Calculated properties

La2CuN2 (space group I4/mmm)
functional: DFT-r2SCAN
V_zz(La): 17.5 ×10²¹ V/m²
EFG asymmetry parameter η at the La site: 0.00
modulus of the lanthanum nuclear quadrupole coupling e²Qq/h: 87.4 MHz
frequency of the uppermost La NQR line: 18.7 MHz
V_zz(Cu): -8.55 ×10²¹ V/m²
EFG asymmetry parameter η at the Cu site: 0.00

ordered KSr0.5Ca0.5F3 (space group P2_1/c)
functional: DFT-r2SCAN
V_zz(K): -1.39 ×10²¹ V/m²
EFG asymmetry parameter η at the K site: 0.56
modulus of the potassium nuclear quadrupole coupling e²Qq/h: 2.03 MHz
frequency of the uppermost K NQR line: 1.07 MHz
V_zz(Sr): 1.81 ×10²¹ V/m²
EFG asymmetry parameter η at the Sr site: 0.46